Calculated properties

Crystal & Space group & Theory & L* value & CIE 1976 a* coordinate & CIELAB b* & CIELAB chroma \\
\hline
PtAlO2 & R-3m, #166 & r2SCAN meta-GGA & 62 & 8 & -1 & 8 \\
Cu2Ag7 & I4/mmm & r2SCAN meta-GGA & 94 & 0.00 & 18 & 18 \\
MgNiAl9 & P63/mmc, #194 & r2SCAN meta-GGA & 88 & 0.00 & -4 & 4 \\
Ag2Au9Ga & P4/mmm, #123 & r2SCAN meta-GGA & 85 & 11 & 16 & 19 \\
LaScSi3 & Cmcm & r2SCAN meta-GGA & 78 & 0.00 & 11 & 11 \\
MgHf4Zn & P4/mmm, #123 & r2SCAN meta-GGA & 79 & 0.00 & 2 & 2 \\
Ca5PdPt4 & P4/mmm, #123 & r2SCAN meta-GGA & 87 & 2 & 9 & 9 \\
Mg2HfPd9 & P4/mmm, #123 & r2SCAN meta-GGA & 83 & -7 & -2 & 7 \\
ZrTaMnRu & P4mm, #99 & r2SCAN meta-GGA & 79 & -1 & -2 & 2 \\
Sc2HfRh3 & Cmmm, #65 & r2SCAN meta-GGA & 69 & 8 & 11 & 13 \\
Zr2PdZn6 & P-3m1, #164 & r2SCAN meta-GGA & 78 & 3 & 2 & 3 \\
Zn3Ga & Pm-3m, #221 & r2SCAN meta-GGA & 92 & 3 & -5 & 5 \\
Ag8InGa4 & C2/m, #12 & r2SCAN meta-GGA & 91 & 0.00 & 4 & 4 \\
IrIn4S & Imma, #74 & r2SCAN meta-GGA & 73 & -5 & 2 & 6 \\
YAuZnGa2 & I-4m2 & r2SCAN meta-GGA & 74 & 4 & 0.00 & 4 \\
WFe2Ir & I-4m2, #119 & r2SCAN meta-GGA & 80 & 0.00 & 0.00 & 1 \\
ScZr4Zn & P4/mmm, #123 & r2SCAN meta-GGA & 79 & 1 & 4 & 4 \\
LaEuH5 & I41md, #109 & r2SCAN meta-GGA & 48 & 4 & -5 & 6 \\
Ti6SiSb2 & P-62m, #189 & r2SCAN meta-GGA & 74 & 7 & 5 & 8 \\
HfIrGa2 & Cmcm, #63 & r2SCAN meta-GGA & 76 & 4 & 3 & 5 \\
Ca5Au2Cd & I4/mcm, #140 & r2SCAN meta-GGA & 89 & -1 & 1 & 1 \\
Ti2TaNb & Cmcm, #63 & r2SCAN meta-GGA & 76 & 4 & 2 & 4 \\
MoGa5 & P6322 & r2SCAN meta-GGA & 80 & 0.00 & -2 & 2 \\
MgNi3N & Pm-3m, #221 & r2SCAN meta-GGA & 68 & 9 & -10 & 13 \\
Y6GeTe2S3 & C2/m & r2SCAN meta-GGA & 60 & 6 & 0.00 & 6 \\
ZrAlGe & Cmcm & r2SCAN meta-GGA & 78 & -2 & 0.00 & 2 \\
LaZn2Al & Cmcm & r2SCAN meta-GGA & 83 & 0.00 & -1 & 1 \\
Hf4Ni3As8 & P-4m2, #115 & r2SCAN meta-GGA & 79 & 1 & 4 & 4 \\
Sr2Pt3CuGe4 & P-4m2, #115 & r2SCAN meta-GGA & 81 & 2 & 11 & 11 \\
AgGa2 & P4/mmm, #123 & r2SCAN meta-GGA & 87 & -1 & -3 & 3 \\
La3Ni2PtZn3 & P-62m, #189 & r2SCAN meta-GGA & 79 & 1 & -1 & 1 \\
Zr2Cu2Ga3 & Cmcm, #63 & r2SCAN meta-GGA & 77 & 1 & 5 & 5 \\